1. Pnma CoB (210)/P6$_{3}$/mmc WSe$_{2}$ (0001): r2SCAN+rVV10 (remark: this method failed a lab check: work of separation) interface separation energy 0.602 J m-2
2. P3$_{1}$21 IrGe$_{4}$ (10$\bar{1}$1)/F$\bar{4}$3m GaN (110): r2SCAN+rVV10 (remark: this method failed a lab check: work of separation) interface separation energy 1.82 J m-2
3. P63/mmc Ti(10-10) on I41/amd LuPO4(110): r2SCAN+rVV10 (remark: this method failed a lab check: work of separation) interface separation energy 1.85 J m-2
4. Im$\bar{3}$m Mo (110)/Pm$\bar{3}$m CsBr (110): r2SCAN+rVV10 (remark: this method failed a lab check: work of separation) interface separation energy 0.60 J m-2
5. Pmc21 InGaN2(100) [wurtzite (11-20)] on F-43m ZnS(110): r2SCAN+rVV10 interface separation energy 0.828 J m-2, minimum distance across the interface d$_{min}$ 1.93 angstrom, interfacial dipole energy -1.30 eV
6. Pnnm CrB$_{4}$ (100)/C2/m CuAl (001): r2SCAN+rVV10 interface separation energy 4.42 J m-2, minimum distance across the interface d$_{min}$ 2.06 angstrom, ΔΦ (CrB$_{4}$ relative to CuAl) -0.63 eV
7. Mo (110)/MgO (001): r2SCAN+rVV10 (remark: this method failed a lab check: a work of adhesion's change between two substrates) work of interfacial separation per unit area 0.990 J m-2, metal–substrate work of adhesion W$_{a}$ (not exceeding 2σ_metal) 0.986 J m-2, θ$_{c}$ 135 °
8. Pnnm CaCl2(010) on Ia-3 Y2O3(110): r2SCAN+rVV10 interface separation energy 0.92 J m-2, minimum distance across the interface d$_{min}$ 2.20 angstrom, interfacial dipole energy 2.41 eV